MN12-L predicts that Pt₅Au (P-62m) (lattice parameters set to Pt₅Cu values) has a calculated bandgap energy of 0.0 eV.
HSE06 hybrid DFT predicts that RbAuSiH₆ (P1) has a calculated bandgap energy of 4.9 eV.
HSE06 hybrid DFT predicts that Cs₃Nb₂I₉ (P6₃/mmc) has a calculated bandgap energy of 1.4 eV.
HSE06 hybrid DFT gives MgAgBi (110) (F-43m) (slab thickness = 7.0 Å) a calculated bandgap energy of 0.0 eV.
r2SCAN meta-GGA predicts that MgHg₂ZnS₄ (I-42m) has a calculated bandgap energy of 1.2 eV.
HSE06 hybrid DFT predicts that BaAuP (P6₃/mmc) has a calculated bandgap energy of 0.0 eV.
DFT (PBEsol) predicts that MnO3 (P2/c) has a calculated bandgap energy of 0.0 eV.
r2SCAN+D3(BJ) predicts that K2TlVSe4 (I-42m) (at 1.5 GPa) has a calculated bandgap energy of 1.4 eV.
HSE06 hybrid DFT gives Eu3(BO3)2 (C2/c) a calculated bandgap energy of 2.4 eV.
TASK predicts that HgHfCl₆ (R-3) (+4.5% strain along the [0001] axis, no transverse cell relaxation) has a calculated bandgap energy of 3.0 eV.
rSCAN predicts that cubic Laves phase TmAl₂ has a calculated bandgap energy of 0.0 eV.
M06-SX gives MgPb₂Sn₂Se₅ (Imm2) a calculated bandgap energy of 0.5 eV.